Simulation summary

orthorhombic B2Rh3 in Pmn2_1, #31, ISPIN = 1 | DFT (r2SCAN) | cell volume per atom 11.3 Å³/atom
rhombohedral Al2B5N6P in R3m, #160, ε_biax = +3% in the (0001) plane, all other strains zero | revTPSS (remark: doubtful: the gap is so narrow that the bands may be crossed or inverted) | theoretical min. direct gap 1.234 eV
Sr2Cu3O4Br2 in I4/mmm, at 600 K | DFT (r2SCAN) | median phonon MFP for thermal transport 4.0 nm | median group speed of heat-conducting phonon modes 2.1 km s⁻¹ | median lifetime of the phonons responsible for heat conduction 2.2 ps
monoclinic CaHO12P3V2 in P2_1/c, #14 | r²SCAN+U | formation energy from the elements -2.62 eV per atom
CaEu(CN2)Br2 in Cm | r²SCAN shifted to the HSE06 gap | direct-transition absorption onset at α = 1 × 10⁴ cm⁻¹ 3.42 eV | theoretical absorption threshold measured from the band-gap energy 0.14 eV | direct-transition absorption onset at α = 10 × 10⁴ cm⁻¹ 3.52 eV | α_dir(589 nm) 0.00 per μm | ideal solar cell efficiency for a 0.5 μm thick absorber with direct absorption only 1.6 %
orthorhombic MnN4ReSr2 in Pmmn, #59 | DFT (r2SCAN) | cell volume per atom 15.8 Å³/atom
tetragonal HfMgPt4Zn2 in P4/mmm, #123 | r²SCAN+SOC | average DOS within approximately ±0.2 eV of the Fermi level 0.288 states/eV per atom
hexagonal C2GaInV4 in P-6m2, #187, SL with (m, n) = (1, 1) | DFT (r2SCAN) | density 6.824 g/cm³ | mean nearest-neighbour distance 2.216 Å | lattice parameter along the a axis 2.968 Å | c 13.15 Å | mean bond length at the Ga site for 12-fold coordination 2.831 Å | mean bond length at the In site for 12-fold coordination 2.937 Å
monoclinic GaK7PSb in C2/m, #12 | DFT (r2SCAN) | bulk modulus B 5 GPa
monoclinic BiPSc4Se2 in P2/m, #10 | DFT (r2SCAN) | 46 component of the elastic stiffness tensor in Voigt notation 16.8 GPa
rhombohedral AuBa2ClO2 in R-3m, #166, (11-20) in-plane biaxial strain of +2% | DFT-PBEsol | strain energy per atom 3.874 meV atom⁻¹ | avg. in-plane stress (+ = tension) 1.222 GPa
tetragonal Pt5ScSi in P4/mmm, #123 | hybrid DFT (HSE06) (remark: doubtful: it includes the strain energy of another functional's geometry) | formation energy from the elements -1.14 eV per atom
orthorhombic AlP3Si in Pnma, #62, v_P defect, Wyckoff position 8d at (0.11, 0.06, 0.61), chemical potential limit that minimizes the defect formation energy | r²SCAN with HSE06 band edges | formation energy at the VBM for charge state +1 1.80 eV | formation energy at the VBM for charge state 0 2.34 eV | formation energy at the VBM for charge state -1 3.26 eV
tetragonal AgNScY2 in P4/mmm, #123 | DFT (r2SCAN) | L* value 71 | CIE 1976 a* coordinate -10 | CIELAB b* 2 | chroma C* 11
NaGaSe2 in I-42d | r²SCANh | magnetization M 0.00 μB/atom
non-crystalline Sc0.36Al0.35Hf0.29Ox | r²SCAN+rVV10 (remark: a learned potential made the glass; this method failed its lab check; its conductivities tend to be low) | Allen–Feldman thermal conductivity κ_AF at T = 100 K 0.429 W/m·K | Allen–Feldman thermal conductivity κ_AF at T = 150 K 0.643 W/m·K | Allen–Feldman thermal conductivity κ_AF at T = 200 K 0.807 W/m·K | Allen–Feldman thermal conductivity κ_AF at T = 250 K 0.925 W/m·K | Allen–Feldman thermal conductivity κ_AF at T = 400 K 1.12 W/m·K | Allen–Feldman thermal conductivity κ_AF at T = 500 K 1.18 W/m·K
Cs3Au2Br in P4/mmm | DFT (r2SCAN) | E above hull 8 meV atom⁻¹ | cohesive energy per atom 2.62 eV per atom | density 6.09 g/cm³ | formation energy per atom including spin-orbit coupling -0.870 eV per atom
orthorhombic Cs2F6V in Cmcm, #63 | r²SCAN+U | Curie-Weiss temperature θ_CW 0.24 K
Ta2WMo8 in C2/m | DFT (r2SCAN) | maximum ρλ over the transport axes 10.4 ×10⁻¹⁶ Ω m²
orthorhombic AsCdNa in Pnma, #62, v_Na defect, growth conditions giving the lowest defect formation energy | r²SCAN with HSE06 band edges | midgap formation energy 0.55 eV
tetragonal AlCu5Ga2 in I4/mmm, #139 | DFT (r2SCAN) | partial DOS of Cu 3d states at E_F per eV and Cu atom 0.067 | partial DOS of Ga 4s states at E_F per eV and Ga atom 0.053 | partial DOS of Ga 4p states at E_F per eV and Ga atom 0.25 | partial DOS of Al 3p states at E_F per eV and Al atom 0.35
orthorhombic Al3TiV12 in Pmmm, #47 | DFT (r2SCAN) | partial DOS of Ti 3d states at E_F per eV and Ti atom 0.66 | partial DOS of V 3d states at E_F per eV and V atom 1.06 | partial DOS of Al 3p states at E_F per eV and Al atom 0.17
magnesite (magnesium carbonate) in R-3c, #167, O_i defect, growth conditions giving the lowest defect formation energy | r²SCAN with HSE06 band edges (remark: further charges may be stable) | formation energy at the VBM for charge state +1 3.15 eV | formation energy at the VBM for charge state 0 4.18 eV | formation energy at the VBM for charge state -1 7.88 eV | formation energy at the VBM for charge state -2 11.49 eV
Sn4SiGe3 in Pmm2, +4.5% shear strain between [001] and [100] | DFT-PBEsol | lowest zone-center optical phonon frequency (negative if imaginary) 29.46 1/cm
rhombohedral Al2GaN5Sc2 in R3m, #160, neutral v_Sc defect (site 2 of 2), vs. pure elements, 40 atoms/cell | DFT (r2SCAN) | formation energy E_f 9.15 eV
Ag deposited on GaSb(110) | r²SCAN with HSE06 band edges (remark: this method failed a lab check: a barrier's change between two contacts on one III–V crystal; this method failed a lab check: a barrier's change between two nitrides or other such compounds on Si or Ge) | n-type Schottky barrier 0.41 eV | p-type Schottky barrier 0.12 eV [expt.: Ag on GaSb: Schottky barrier for electrons = 0.45 eV (300 K, n-type, highest reported value)]
CrPSeS3 in C2/m | r²SCAN+rVV10 | Se a-axis RMS displacement at 298 K 0.081 Å | b-axis RMS displacement of Se at 298 K 0.093 Å | rms displacement of Se along c at 298 K 0.114 Å | S a-axis RMS displacement at 298 K 0.106 Å | b-axis RMS displacement of S at 298 K 0.110 Å | rms displacement of S along c at 298 K 0.120 Å
orthorhombic As6Ca5Sn2 in Pbam, #55, Sb_Sn defect, growth conditions giving the lowest defect formation energy | r²SCAN+rVV10 with HSE06 band edges | formation energy at the VBM for charge state +1 0.36 eV | formation energy at the VBM for charge state 0 0.86 eV | formation energy at the VBM for charge state -1 1.59 eV
GaN/In0.125Al0.6875Ga0.1875N heterojunction grown on ZnO(10−10) | HSE06+SOC | CBM of In0.125Al0.6875Ga0.1875N relative to GaN 0.287 eV | theoretical E_g(GaN) 3.047 eV
cubic Ni3S4Sn in P-43m, #215 | DFT-PBEsol | bulk modulus B 61 GPa
trigonal N5Nb3TaTi in P3m1, #156 | DFT-PBEsol | lowest zone-center optical phonon frequency (negative if imaginary) 93.16 1/cm | phonon resistivity ρ_ph perpendicular to c at T = 300 K 28.72 micro-ohm cm | phonon-induced electrical resistivity in the c direction at 300 K 79.53 micro-ohm cm | electron-phonon interaction constant lambda 0.239 | electron mean free path λ (300 K) 8.895 nm
In0.125Ga0.875N/Al0.125Ga0.875N heterojunction grown on GaN(10−10) | HSE06+SOC (remark: this method failed a lab check: barrier for holes) | VBM of In0.125Ga0.875N relative to Al0.125Ga0.875N 0.228 eV